Computed values

Within r²SCAN, intermetallic La6Rh3Pd in P2_1/m is found to have a conventional cell volume of 583.8 Å³ and a number of formula units Z of 2.